Co2BaF6 [P-31m, trigonal], (11-20)-oriented surface, 8.0 Å slab / HSE06 / mean NN distance 2.055 Å / z_max − z_min of the slab's atomic positions 7.165 Å / minimum interatomic distance 1.921 Å
tetragonal rutile SnO2, (100) plane strained biaxially by -3.6%, remaining dimensions unchanged / HSE06 / mean NN distance 2.013 Å / minimum first-shell distance around Sn 2.013 Å / longest Sn bond length in the first coordination shell 2.013 Å
Pd7Fe2 [Fmmm, orthorhombic], (001)-oriented surface, 11.6 Å slab / r2SCAN / mean NN distance 2.610 Å / z_max − z_min of the slab's atomic positions 10.02 Å / minimum interatomic distance 2.560 Å
B31 RhGe, (001)-oriented surface, 9.7 Å slab / r2SCAN / mean NN distance 2.445 Å / z_max − z_min of the slab's atomic positions 8.395 Å / minimum interatomic distance 2.433 Å
RhLaMgGe2 [I-4m2, tetragonal], (100)-oriented surface, 8.3 Å slab / r2SCAN / mean NN distance 2.624 Å / z_max − z_min of the slab's atomic positions 6.510 Å / minimum interatomic distance 2.461 Å
BiKN2 [Fd-3m, cubic], fixed KTaN2 cell / r2SCAN / mean NN distance 2.355 Å / mean distance between the bismuth site and the 4 closest atoms 1.916 Å
Tl8Al [I4/mmm], on the lattice of In8Al / PBEsol / mean NN distance 3.181 Å / mean distance between the thallium site and the 12 closest atoms 3.279 Å
1T-HfS2, strained +1.2% in shear between [1-100] and [11-20] / r2SCAN+D3(BJ) / mean NN distance 2.529 Å / minimum first-shell distance around Hf 2.529 Å / longest Hf bond length in the first coordination shell 2.539 Å
Hg4Mg3Se2Te5 [R3m, rhombohedral], +1.6% [0001] uniaxial strain, lateral dimensions fixed / HSE06 / mean NN distance 2.751 Å / minimum first-shell distance around Te 2.789 Å / longest Te bond length in the first coordination shell 2.862 Å
K3CsFr2Cl6 [C2/m, monoclinic], fixed Fr2CsK3Br6 cell / r2SCAN / mean NN distance 3.431 Å / mean distance between the chlorine site and the 6 closest atoms 3.509 Å
Ni3PtFe [Imm2, orthorhombic], fixed FeCoNi3 cell / PBEsol / mean NN distance 2.347 Å / mean distance between the platinum site and the 12 closest atoms 2.499 Å
VGdO4 [I4_1/amd, tetragonal], (100) plane strained biaxially by +1.5%, remaining dimensions unchanged / PBEsol / mean NN distance 1.822 Å / minimum first-shell distance around Gd 2.336 Å / longest Gd bond length in the first coordination shell 2.484 Å
Hg4SSe2Te [Pmm2], on the lattice of Cd4SSe2Te / r2SCAN / mean NN distance 2.649 Å / mean distance between the mercury site and the 4 closest atoms 2.676 Å
IrLaMgGe2 [I-4m2, tetragonal], (100)-oriented surface, 12.5 Å slab / r2SCAN / mean NN distance 2.633 Å / z_max − z_min of the slab's atomic positions 10.91 Å / minimum interatomic distance 2.444 Å
InGa3Ba [I4mm, tetragonal], fixed BaGa3Al cell / r2SCAN / mean NN distance 2.792 Å / mean distance between the indium site and the 5 closest atoms 2.718 Å
AlSiP3 [Pnma, orthorhombic], (100)-oriented surface, 5.9 Å slab / HSE06 / mean NN distance 2.258 Å / z_max − z_min of the slab's atomic positions 4.564 Å / minimum interatomic distance 2.192 Å
AuPdV2 [P4/mmm, tetragonal], fixed V2PdCu cell / r2SCAN / mean NN distance 2.567 Å / mean distance between the gold site and the 12 closest atoms 2.649 Å
Ag4Si [P-42_1c, tetragonal], (110)-oriented surface, 7.7 Å slab / PBEsol / mean NN distance 2.592 Å / z_max − z_min of the slab's atomic positions 6.002 Å / minimum interatomic distance 2.539 Å
Al3CuIr2Hf3 [P-62m, hexagonal], (10-10)-oriented surface, 18.6 Å slab / r2SCAN / mean NN distance 2.613 Å / z_max − z_min of the slab's atomic positions 17.05 Å / minimum interatomic distance 2.496 Å
HgO [P6_3mc, hexagonal], fixed CdO cell / r2SCAN / mean NN distance 2.170 Å / mean distance between the mercury site and the 4 closest atoms 2.203 Å
C4H5N3O5 [P-1, triclinic], (001) plane strained biaxially by +1.5%, remaining dimensions unchanged / HSE06+D3 / mean NN distance 1.135 Å / minimum first-shell distance around O 0.970 Å / longest O bond length in the first coordination shell 1.229 Å
Mg2PbAs2O8 [R-3, rhombohedral], fixed BaMg2As2O8 cell / HSE06 / mean NN distance 1.847 Å / mean distance between the lead site and the 12 closest atoms 3.092 Å
β-CrRbCl3, (100)-oriented surface, 12.0 Å slab / HSE06 (remark: not the ground state) / mean NN distance 2.579 Å / z_max − z_min of the slab's atomic positions 10.23 Å / minimum interatomic distance 2.372 Å
CuYS2 [Pnma, orthorhombic], (100)-oriented surface, 19.9 Å slab / HSE06 / mean NN distance 2.396 Å / z_max − z_min of the slab's atomic positions 19.07 Å / minimum interatomic distance 2.287 Å
Ru2Ti3 [P4/mmm, tetragonal], (101)-oriented surface, 9.0 Å slab / r2SCAN / mean NN distance 2.551 Å / z_max − z_min of the slab's atomic positions 8.238 Å / minimum interatomic distance 2.393 Å
GaVF6 [R-3, rhombohedral], fixed NiGaF6 cell / r2SCAN / mean NN distance 1.888 Å / mean distance between the vanadium site and the 6 closest atoms 1.931 Å
Hg5ZnSe5Te [P3], +3% biaxial strain in the (0001) plane, other dimensions held / r2SCAN / mean NN distance 2.658 Å / minimum first-shell distance around Zn 2.525 Å / longest Zn bond length in the first coordination shell 2.540 Å
BiAuPtBaSb [P2_1/m, monoclinic], (010)-oriented surface, 4.8 Å slab / r2SCAN / mean NN distance 2.813 Å / z_max − z_min of the slab's atomic positions 2.950 Å / minimum interatomic distance 2.656 Å
Zr3As4 [I-43d, cubic], -2.4% [001] uniaxial strain, lateral dimensions fixed / r2SCAN / mean NN distance 2.744 Å / minimum first-shell distance around As 2.736 Å / longest As bond length in the first coordination shell 3.083 Å
TiAuAl, (11-20) film, about 11 Å thick, with Ga for the outermost Al / PBEsol / mean NN distance 2.624 Å / thickness between the outermost atoms 9.044 Å / nearest-neighbor distance between a substituted site and the rest of the film 2.635 Å
CdHgSeTe [R3m], +3% biaxial strain in the (0001) plane, other dimensions held / r2SCAN / mean NN distance 2.778 Å / minimum first-shell distance around Cd 2.777 Å / longest Cd bond length in the first coordination shell 2.885 Å
Ni6Pt2Fe [C2/m, monoclinic], (100)-oriented surface, 7.7 Å slab / r2SCAN / mean NN distance 2.451 Å / z_max − z_min of the slab's atomic positions 6.517 Å / minimum interatomic distance 2.367 Å